{"compound": "TaMoW2", "space_group": "Pmmm", "method": "rSCAN", "remark": "doubtful: it includes the strain energy of another functional's geometry", "formation energy from the elements [eV/atom]": -0.11}
{"compound": "AlWCO", "space_group": "P3m1", "method": "LAK", "formation energy from the elements [eV/atom]": -0.76}